hybrid DFT (HSE06) run on Ra2HoCu2CoO7 (space group Pmmm) (remark: 4f levels left out) finished: calculated band gap = 1.70 eV